Q: What does r2SCAN meta-GGA give for monoclinic La7Rh4Pd (Cm)?
A: The principal EFG component V_zz at the Pd site is 2.52 ×10²¹ V/m², the η_Q(Pd) is 0.89, the magnitude of the Pd quadrupole coupling constant is 40.2 MHz and the max. NQR freq. (Pd) is 10.8 MHz.

Task: estimate the DFT (PBEsol) result for cubic Rb2CdF6 (Fm-3m) (remark: without LO-TO splitting).
Answer: top zone-centre optical mode 464 1/cm

Q: What does r2SCAN meta-GGA give for tetragonal LaCdSbO (P4/nmm)?
A: The c_V(298 K) is 0.240 J g⁻¹ K⁻¹.

Task: estimate the r2SCAN meta-GGA result for ZnBeSe2 (Cm).
Answer: electron Fröhlich coupling constant 0.442, electron polaron stabilization energy 19 meV, electron-polaron mass m_pol 0.24 m_e, valence-band Fröhlich constant 0.788, hole polaron stabilization energy 34 meV and averaged LO-phonon energy E_LO 43 meV

Q: What does r2SCAN+rVV10 give for triclinic C2H2CuN3 (P-1)?
A: The nearest-neighbour bond length d(C–H) is 1.08 Å, the nearest-neighbour bond length d(C–N) is 1.32 Å and the nearest-neighbour bond length d(Cu–N) is 1.92 Å.

Q: What does DFT (PBEsol) give for a (001)-oriented orthorhombic Ir2Ni surface (Pnma) (15.8 Å film)?
A: The work function is 5.15 eV.

Task: estimate the r2SCAN+rVV10 result for La6Ir2Se3S (C2/m).
Answer: La 5d orbital occupancy per atom 2.0, lanthanum 5d band centre (filled states only, Fermi level at zero) -3.09 eV, La 4f orbital occupancy per atom 0.2, lanthanum 4f band centre (filled states only, Fermi level at zero) -2.58 eV, Ir 5d orbital occupancy per atom 8.0 and iridium 5d band centre (filled states only, Fermi level at zero) -2.75 eV

Task: estimate the r2SCAN+rVV10 with HSE06 band edges result for Al on Hf's site in HfS2 (R-3m) (in the growth that favours it most) (remark: further charges may be stable).
Answer: defect formation energy at the valence band maximum (q = +1) 1.62 eV, defect formation energy at the valence band maximum (q = 0) 1.58 eV and defect formation energy at the valence band maximum (q = -1) 1.83 eV